Li2BeSiO4 (Pc)
functional: G0W0 with the Bethe-Salpeter equation (from r2SCAN)
energy of the lowest direct exciton by G0W0 and the Bethe-Salpeter equation: 8.99 eV
calculated binding energy of the exciton that the optical gap counts: 1.09 eV

sodium tetrathiotantalate (Na3TaS4) (P-43m)
functional: G0W0 with the Bethe-Salpeter equation (from r2SCAN)
energy of the lowest direct exciton by G0W0 and the Bethe-Salpeter equation: 3.40 eV
calculated binding energy of the exciton that the optical gap counts: 2.67 eV